Rb5Li6B11O22 (C2, #5) was studied in optB88-vdW, where its volume of the conventional unit cell (88 atoms) equals 1093 Å³ and its volume per atom equals 12.42 Å³.
LiS·H2O (C2/m) was studied in r2SCAN meta-GGA, where its volume of the conventional unit cell equals 298.8 Å³ and its number of atoms in the cell equals 20.
Within DFT (PBEsol), alpha-Fe2O3 is found to have a volume of the conventional unit cell (hexagonal axes) of 285.9 Å³, a number of atoms in the cell of 30 and a volume per atom of 9.530 Å³.
Within r2SCAN+U, the lanthanum vanadium oxide La5V2O12 (C2, #5) is found to have a volume of the conventional unit cell of 572.7 Å³, a number of formula units Z of 2 and a volume per atom of 15.07 Å³.
PbSnSSe (Pmm2, #25) was studied in DFT (PBE), where its volume of the conventional unit cell equals 112.7 Å³ and its number of formula units Z equals 1.
Na2LiSn (R-3m) was studied in r2SCAN meta-GGA, where its volume of the conventional unit cell (hexagonal axes) equals 611.8 Å³ and its number of formula units Z equals 6.
AlIn3N4 (Cm) was studied in GFN1-xTB (tight binding), where its volume of the conventional unit cell equals 257.3 Å³ and its number of formula units Z equals 2.
Fe2AlB2 (Cmmm) was studied in r2SCAN meta-GGA, where its volume of the conventional unit cell (Z = 2) equals 90.60 Å³ and its volume per atom equals 9.060 Å³.
Within MACE-MPA-0 (machine-learned potential), Zn7S2Se2Te3 (C2/m, #12) is found to have a volume of the conventional unit cell of 608.1 Å³ and a number of formula units Z of 2.
CsOsO3F3 (P-1, #2) was studied in r2SCAN+rVV10, where its volume of the conventional unit cell equals 267.0 Å³ and its number of formula units Z equals 2.
the magnesium gallium sulfide MgGa2S4 (P-42m, #111) was studied in PBEsol+D3, where its volume of the conventional unit cell (7 atoms) equals 148.2 Å³ and its volume per atom equals 21.18 Å³.
Within r2SCAN meta-GGA, Ti8Ta4PtAu11C8 (R-3m, #166) is found to have a volume of the conventional unit cell (hexagonal axes, 96 atoms) of 1361 Å³ and a volume per atom of 14.18 Å³.